Computed values

[r²SCAN] NaMg₂TcN₄ [Pmn2₁, No. 31]: cell volume per atom = 13.5 Å^3/atom
[GGA-PBE] In₂GaN₃ [P3̄m1, No. 164]: cell volume per atom = 11.9 Å^3/atom